Within PBEsol, L12 YAl3 in Pm-3m is found to have a cell volume of 75.31 Å³, a number of formula units Z of 1 and a volume per atom of 18.83 Å³. Within PET-OMAD-S (machine-learned potential), Nb7Co6 in No. 166 is found to have a volume of the unit cell (hexagonal axes) of 540.0 Å³ and a number of formula units Z of 3. Within PBE, PtFeCo in No. 107 is found to have a unit cell volume (Z = 2) of 78.06 Å³. Within mBEEF, NiAs-type CoS is found to have a volume of the unit cell (4 atoms) of 49.15 Å³. W2MoS2Se2Te2 in No. 156 was studied in rev-vdW-DF2, where its unit cell volume (Z = 1) equals 196.0 Å³. Within r2SCAN, RbTiTe2 in No. 160 is found to have a cell volume V (hexagonal axes) of 391.7 Å³ and a number of formula units Z of 3. Within r2SCAN+U, NaV3O8 in No. 11 is found to have a cell volume of 298.8 Å³, a number of atoms in the cell of 24 and a volume per atom of 12.45 Å³. Within r2SCAN, CsSc4SnO2Te2 in No. 164 is found to have a volume of the conventional unit cell of 210.1 Å³, a number of formula units Z of 1 and a volume per atom of 21.01 Å³.